First-principles data

1. tetragonal scheelite bismuth orthovanadate: r2SCAN+D4 shear modulus 48 GPa, Young's modulus 131 GPa
2. Sc$_2$Ni$_6$Si (C2/m): r²SCAN spectral width of the indefinite-permittivity range 0.00 eV, average interband dielectric loss factor ε″ over the 800–2500 nm band 49
3. koechlinite (Bi$_2$MoO$_6$): r²SCAN rms displacement of Bi along the a axis at 298 K 0.084 Å, rms displacement u$_{rms}$ of Bi along [010] at T = 298 K 0.085 Å, 298 K rms displacement ⟨u_c²⟩^(1/2) of bismuth atoms 0.090 Å, rms displacement of Mo along the a axis at 298 K 0.071 Å, rms displacement u$_{rms}$ of Mo along [010] at T = 298 K 0.066 Å, 298 K rms displacement ⟨u_c²⟩^(1/2) of molybdenum atoms 0.069 Å
4. TiGeO4 (I-4m2): r²SCAN high-frequency dielectric constant 4.86, lattice contribution to the static dielectric constant 11.5, refr. index 2.20, linear birefringence 0.024, sub-bandgap reflectance 0.141, electronic polarisability 8.84 Å³ per formula unit
5. CaGa$_2$(SeO$_3$)$_4$ (P$\bar{1}$): r²SCAN energy above hull (E$_{hull}$) 0.0 meV/atom, atomisation energy per atom 4.20 eV atom⁻¹, calculated density 4.55 g/cm³
6. Cd$_3$BeSe$_4$ (P$\bar{4}$3m): r2SCAN+rVV10 mean Cd on-site force constant 94 N/m, mean Be on-site force constant 92 N/m, mean Se on-site force constant 127 N/m
7. yttrium scandium aluminum garnet (Ia$\bar{3}$d): PBE calculated bandgap 4.35 eV; vs experimental value: band gap = 6.0 eV (garnet, 298 K)
8. Sr5Zn2Sn5 (C2/m): r²SCAN minimum Zn–Sn interatomic distance 2.69 Å, d$_{NN}$(Sn–Sn) 3.35 Å, minimum Sr–Sn interatomic distance 3.38 Å, minimum Sr–Zn interatomic distance 3.38 Å